DFT results

At the HSE06 hybrid DFT level, indium orthovanadate in P-1 shows a calculated electronic band gap of 3.55 eV.
At the PBEsol+D3(BJ) level, In3Se in R-3m shows a calculated electronic band gap of 0.00 eV.
According to DD-r²SCANH, zinc-blende ZnSe in F-43m has a calculated electronic band gap of 2.60 eV. When ZnSe (F-43m) is measured, the band gap is 2.82 eV.
At the r2SCAN meta-GGA level, β-manganous sulfide shows a calculated electronic band gap of 2.08 eV.
At the HSE06 hybrid DFT level, KNa2Sb in Fm-3m shows a calculated electronic band gap of 1.50 eV. Experimentally, it has a band gap of 1.0 eV (cubic, p-type photocathode).
At the HSE06@PBE level, CaMgMo2N6 in P1 ((010) plane strained biaxially by +2%, remaining dimensions unchanged) shows a calculated electronic band gap of 1.18 eV.
At the GW (G₀W₀@r²SCAN) level, La2GaN3 in C2/c shows a calculated electronic band gap of 2.61 eV.
At the r2SCAN meta-GGA level, MgPd4Pt in Cmmm shows a calculated electronic band gap of 0.00 eV.
At the DFT-LDA level, Pt5Cu3 in P4/mmm shows a calculated electronic band gap of 0.00 eV.
At the PBEsol+DMFT level, BaFeCoP2O8 in R3 shows a calculated electronic band gap of 4.05 eV.
At the HSE06 hybrid DFT level, Ba2RuO5 in I4mm shows a calculated electronic band gap of 2.02 eV.
According to rev-vdW-DF2, Ta3W in Immm (+3.6% shear strain between [100] and [010]) has a calculated electronic band gap of 0.00 eV.
According to HSE06 hybrid DFT, a (10-10)-oriented ThIrAl surface in P-62m (6.2 Å thick layer) has a calculated electronic band gap of 0.00 eV.
At the HSE06 hybrid DFT level, K2Bi(IO3)5 in Aem2 shows a calculated electronic band gap of 4.31 eV.
At the r²SCAN+D3(BJ) level, SiSeS in P-4m2 shows a calculated electronic band gap of 0.72 eV.
According to HSE06 hybrid DFT, AuScSnS3 in Cmcm has a calculated electronic band gap of 1.02 eV.